First-principles data

Formula & Symmetry & Case & Functional & Remark & Result \\
\hline
a-Al0.57Si0.25Mg0.18O1.54 & - & - & r2SCAN+rVV10 & a learned potential made the glass & electronic dielectric constant 2.65; static dielectric constant 8.87 \\
ScNbO4 & Pnc2 & at 600 K & r²SCAN & - & lattice thermal conductivity (a) 4.4 W/(m K); lattice thermal conductivity (b) 4.3 W/(m K); lattice thermal conductivity (c) 3.3 W/(m K) \\
IrCrZnO6 & P42nm, tetragonal & - & r²SCAN & may be too low, without LO-TO splitting & highest phonon frequency 715 cm-1 \\
monoclinic CoGeO3 & - & - & r2SCAN+U & - & density 5.38 g/cm³ \\
La5P4S & Immm, orthorhombic & - & r2SCAN+rVV10 & - & elastic constant (C11) 141 GPa; elastic constant (C12) 28.3 GPa; elastic constant (C13) 70.9 GPa; elastic constant (C22) 186 GPa; elastic constant (C23) 28.3 GPa; elastic constant (C33) 139 GPa \\
CuAs3O8 & C2/m & - & r2SCAN+SOC & The undoped crystal's own electrons and holes change the coefficient by 10 μV/K or more up to 10²⁰ per cm³ at 300 K, up to 10²¹ at 600 K and up to 10²¹ at 900 K, and the second set's often at heavier doping and lower temperature too. Those values, of which some even have their sign reversed, hang on the gap, and on giving electrons and holes the same relaxation time. r2SCAN usually makes a gap too narrow. HSE06 gives these bands a gap of 0.96 eV; The holes are so heavy that they may hop rather than move in bands, which the calculation assumes & undoped carriers of each sign (300 K) 1.8e+19 per cm³; undoped carriers of each sign (600 K) 1.2e+20 per cm³; undoped carriers of each sign (900 K) 2.6e+20 per cm³ \\
Zr6RuCu5 & Cmmm & - & r²SCAN & - & mean Bader basin volume (Zr) 15.2 Å³; mean Bader basin volume (Ru) 24.0 Å³; mean Bader basin volume (Cu) 18.5 Å³ \\
RhRuYSi2 & I-4m2, tetragonal & - & r²SCAN & - & field gradient Vzz (Y) -6.26 ×10²¹ V/m²; field gradient's asymmetry (Y) 0.00; field gradient Vzz (Ru) 0.94 ×10²¹ V/m²; field gradient's asymmetry (Ru) 0.00; quadrupole coupling size (Ru) 10.5 MHz; highest NQR line (Ru) 3.14 MHz \\